Computed values

At the r2SCAN meta-GGA level, Tb2Ni2In [P4/mbm] shows an optical reflectivity R at 450 nm of 54 %, an optical reflectivity R at 550 nm of 55 %, an optical reflectivity R at 633 nm of 58 % and an optical reflectivity R at 650 nm of 58 %.